First-principles data

Crystal, Symmetry, System, Method, Remark, Result
monoclinic Cu3Ga3Te4Se2, C2, "point defect Si_{Ga}, Wyckoff site 4c, atomic coordinates 0.12, 1.0, 0.86", r2SCAN+rVV10 with HSE06 band edges, -, ε(+/0) − Ev 1.18 eV; Ec − ε(+/0) 0.13 eV
tetragonal Sr2CrPt4Ge3, P-4m2, -, DFT (r2SCAN), -, worst-axis resistivity scaling figure of merit ρ0 × λ 272 ×10⁻¹⁶ Ω m²
tetragonal Al4NAs2Sb, I-4, -, DFT (LDA), -, volume per atom 20 Å³/atom
tetragonal LiMnAs, P4/nmm, (100)-plane biaxial strain: +1%, DFT (LDA), -, total magnetic moment per atom 0.0 μ_B/atom
orthorhombic Ga4SnO7, Pmn21, hole transport, r2SCAN with spin–orbit coupling, -, Seebeck coefficient S at T = 300 K and doping concentration 1e+18 cm⁻³ 645 μV/K; Seebeck coefficient S at T = 300 K and doping concentration 1e+19 cm⁻³ 448 μV/K; Seebeck coefficient S at T = 300 K and doping concentration 1e+20 cm⁻³ 261 μV/K; Seebeck coefficient S at T = 300 K and doping concentration 1e+21 cm⁻³ 129 μV/K
tetragonal TiTaCo2, P4/mmm, -, r2SCAN with spin–orbit coupling, -, anisotropy constant K -3.80 MJ/m³; anisotropy energy E_ani -0.66 meV per magnetic atom; magnetic polarization J (spin only) 0.59 T
rhombohedral Na3AuTe2, R-3c, -, r2SCAN+rVV10, -, principal component of the electric field gradient at the sodium site 0.59 ×10²¹ V/m²; EFG asymmetry (Na) 0.36; size of the Na NMR quadrupolar coupling CQ 1.49 MHz; highest pure quadrupole resonance frequency of sodium 0.761 MHz; principal component of the electric field gradient at the tellurium site 33.0 ×10²¹ V/m²; EFG asymmetry (Te) 0.00
InGaB2P4, P1, -, DFT (r2SCAN), -, a 7.322 angstrom; lattice parameter b 7.322 angstrom; cell length c 7.917 angstrom; ρ 4.093 g/cc; mean nearest-neighbor separation 2.140 angstrom
Ti(0001) (P63/mmc)/BPO4(100) (I-4) interface, -, -, r2SCAN+rVV10, -, minimum distance across the interface d_min 2.08 angstrom; potential step due to the interface dipole -0.787 eV
rhombohedral La2Co3Ni, R-3m, -, DFT (r2SCAN), "metallic, and in good metals electrons carry most of the heat", Pugh's ductility index (B/G) 2.82; longitudinal sound velocity vL 3.91 km s⁻¹; transverse elastic wave velocity vt 1.92 km s⁻¹; average sound velocity 2.16 km s⁻¹; Debye temperature θD 251 K; κ_min 0.66 W/mK
Zn4Se3S, R3m, "Se on Zn's site, site 3a at 0 0 0", r2SCAN with HSE06 band edges, further charges may be stable, "E_ZPL (hole capture, initial charge -2) 1.64 eV; reorganization energy for hole capture by the q = -2 defect 0.69 eV; ⟨ħω⟩ (h⁺ capture, initial q = -2) 14 meV; lower bound on the HR factor for hole capture at charge -2 49.5; classical NMP hole-capture barrier (initial charge state -2) 0.33 eV; emission peak energy for radiative hole capture in charge state -2 0.95 eV"
trigonal NiNpCl6, P-31m, -, r2SCAN+U+rVV10, -, total magnetic moment per atom 0.0 μ_B/atom
trigonal Pt2AuZn7, P3m1, -, DFT (r2SCAN), -, Im ε_inter at ħω = 0.5 eV 127; Im ε_inter at ħω = 0.75 eV 82; Im ε_inter at ħω = 1 eV 41; Im ε_inter at ħω = 1.25 eV 30; Im ε_inter at ħω = 1.5 eV 20; Im ε_inter at ħω = 2 eV 8.1
ZrCu2Al2, P4/nmm, -, DFT (r2SCAN), -, modulus of rigidity 49.8 GPa; Young's modulus 132 GPa; Poisson ratio (ν) 0.33; ρ 5.83 g/cc; bulk modulus −V(∂P/∂V) 128 GPa; A^U 0.90
SrSeO4, P21/c, holes, r2SCAN with spin–orbit coupling, "The holes are so heavy that they may hop rather than move in bands, which the calculation assumes", maximum power factor divided by relaxation time at 300 K 8.0 ×10¹⁰ W/(m K² s); maximum power factor divided by relaxation time at 600 K 8.7 ×10¹⁰ W/(m K² s); maximum power factor divided by relaxation time at 900 K 8.6 ×10¹⁰ W/(m K² s)
cubic Dy3Ni6Al2, Im-3m, -, DFT (r2SCAN), -, plasma energy 2.23 eV; RMS Fermi velocity 2.33 ×10⁵ m/s; resistivity–mean free path product (ρλ) 26.3 ×10⁻¹⁶ Ω m²